DFT results

CsAlSe3 (Cc); AM05; calculated band gap: 1.68 eV